Calculated properties

| Compound | Space group | Functional | Result |
|---|---|---|---|
| BiSb3S6 | R3m, #160 | PBE+D3(BJ) | volume of the unit cell (hexagonal axes, Z = 3) 721.6 Å³ |
| Ti2O3 | Fddd | r2SCAN | unit cell volume 845.6 Å³; number of atoms in the cell 80 |
| LiBF4 | P3_1, #144 | r2SCAN | unit-cell volume (Z = 3) 268.4 Å³ |
| Cr5KTe4Se4 | C2/m, #12 | r2SCAN | unit cell volume (Z = 2) 681.8 Å³; volume per atom 24.35 Å³ |
| W2Ti3ZrSi4 | Amm2, #38 | r2SCAN | cell volume 306.1 Å³; number of formula units Z 2 |
| GaCu3Pt5Co15 | P-3m1, #164 | r2SCAN | unit cell volume 577.9 Å³; number of atoms in the cell 48; volume per atom 12.04 Å³ |
| SnSi3CGe3 | Cm, #8 | PET-OMat-S (machine-learned potential) | unit cell volume 322.7 Å³; number of atoms in the cell 16; volume per atom 20.17 Å³ |
| AlIrHfBa | F-43m, #216 | PBEsol | unit-cell volume (16 atoms) 316.8 Å³ |